Y3Pt2Zn3 (Cmcm) | r2SCAN | formation energy: -0.8 eV/atom
Cs₃Ce₂BiTe₆ (C2/m, #12) | r2SCAN+rVV10 | sizes of spin moments (with spin-orbit coupling, Ce): 1.04 μB